Compound; Method; Remark; Result
Ag(111) coating on corundum-type Ga2O3(0001); r2SCAN+rVV10; this method failed a lab check: a work of adhesion's change between two substrates; "work of separation 1.02 J/m²; work of adhesion (at most twice the metal's surface energy) 1.02 J/m²; contact angle 100 degrees"
orthorhombic TiSi(001)/cubic InSb(110); r2SCAN+rVV10; this method failed a lab check: work of separation; work of separation 1.45 J/m²